Calculated properties

PBE0 predicts that a nearest-neighbor Va(O)–F(O) pair in tetragonal rutile tin dioxide has a transition level above valence band (+3/+1) of 2.37 eV.
DFT-HSE06 predicts that Ge on Al's site next to interstitial N in wurtzite AlN (P63mc) has a binding energy (positive if they attract) (Fermi level at the valence band's top) of -1.48 eV, a binding energy (positive if they attract) (Fermi level at mid-gap) of 0.82 eV and a binding energy (positive if they attract) (between neutral defects) of 3.35 eV.
DFT-HSE06 predicts that LiNb3O8 (C2/c) has a static permittivity of 31.0. When LiNb3O8 (P21/c) is measured, the static permittivity is 34.
HSE06+BSE predicts that PN9 (R-3, #148) has a binding energy of the lowest direct exciton of 2.460 eV and an energy of the lowest bright exciton of 3.342 eV.
DFT-r2SCAN gives a-SiTiOx (Si:Ti = 92:8) (remark: a learned potential made the glass) a computed gap with tail states of 3.822 eV.
DFT-PBEsol predicts that CsHF (C2/m) (-0.75% uniaxial strain along [100]) has an energy relative to the unstrained cell of 0.161 meV/atom and a uniaxial stress, positive in tension of -0.293 GPa.
r2SCAN+U predicts that CsRbUCl6 (P-31c, #163) has an electron density of states mass of 18 m_e, an effective density of conduction states at 300 K of 2e+21 per cm³, a distance to the next conduction band of its spin of 0.00 eV, a distance to the conduction bottom of the other spin of 0.90 eV, a hole density of states mass of 18 m_e and an effective density of valence states at 300 K of 2e+21 per cm³.
DFT-r2SCAN gives Sr2LaBiO6 (C2/m, #12) an electron density of states mass of 0.53 m_e, an effective density of conduction states at 300 K of 9.8e+18 per cm³, a distance to the next conduction band of 3.47 eV, a hole mass of 1.9 m_e, a hole density of states mass of 2.1 m_e and an effective density of valence states at 300 K of 7.7e+19 per cm³.